DFT results

| formula | space group | case | method | remark | transition level above valence band (+4/+3) [eV] | transition level below conduction band (+4/+3) [eV] | transition level above valence band (+3/+2) [eV] | transition level below conduction band (+3/+2) [eV] | transition level above valence band (+2/0) [eV] | transition level below conduction band (+2/0) [eV] |
|---|---|---|---|---|---|---|---|---|---|---|
| hexagonal O<sub>9</sub>Sc<sub>2</sub>Se<sub>3</sub> | P6<sub>3</sub>/m, No. 176 | S<sub>O</sub>, 12i Wyckoff site with reduced coordinates (0.17, 0.75, 0.58) | HSE06 | further charges may be stable | 1.18 | 4.53 | 1.56 | 4.15 | 1.62 | 4.10 |